[DFT (r2SCAN)] NaLiEu₂As₂ [No. 72]: unit-cell volume (24 atoms) = 582.5 Å³
[PET-OMat-S (machine-learned potential)] TaCo₆Ge₆ [No. 191]: volume of the unit cell = 169.3 Å³, number of atoms in the cell = 13, volume per atom = 13.02 Å³
[rev-vdW-DF2] In₂Ga₂SSe₅ [No. 8]: cell volume = 485.4 Å³, number of atoms in the cell = 20
[r2SCAN0] Ba₈Zr₇TaO₂₄ [No. 221]: volume of the conventional unit cell (Z = 1) = 580.0 Å³, volume per atom = 14.50 Å³
[CHGNet 0.3.0 (machine-learned potential)] rock-salt ScN [Fm-3m]: unit cell volume = 92.52 Å³, number of atoms in the cell = 8, volume per atom = 11.56 Å³
[DFT (r2SCAN)] CaTaNi10 [Pmmm]: volume of the unit cell (Z = 1) = 151.6 Å³
[DFT-PBEsol] Pt₂B₃ [No. 194]: unit cell volume (10 atoms) = 104.7 Å³, volume per atom = 10.47 Å³
[MACE-MPA-0 (machine-learned potential)] Mn₃Co₄Al [No. 65]: volume of the conventional unit cell (Z = 2) = 188.9 Å³